Calculated properties

## KInPu2Cl8 in P2/m
r²SCAN+rVV10 results
density-of-states mass of conduction electrons: 7.5 m_0
effective density of states at the conduction band edge at 300 K: 5.1e+20 cm⁻³
E(next same-spin CB) − E(lowest CB): 0.00 eV
opposite-spin CB edge relative to the overall CB minimum: 1.63 eV
hole effective mass: 3.3 m_0
valence band DOS mass: 2.5 m_0

## AgScHfS4 in Imma
HSE06 + spin-orbit coupling results
undoped conductivity σ along lattice vector a divided by scattering time τ at 900 K: 0.00050 ×10¹⁸ per Ω m s
σ_bb/τ at zero doping and T = 900 K: 0.00033 ×10¹⁸ per Ω m s
σ_cc/τ at zero doping and T = 900 K: 0.00026 ×10¹⁸ per Ω m s